r2SCAN run on GdZn2 [Imma] finished: magnetisation = 1.51 T, spin polarisation at Fermi level = 16 %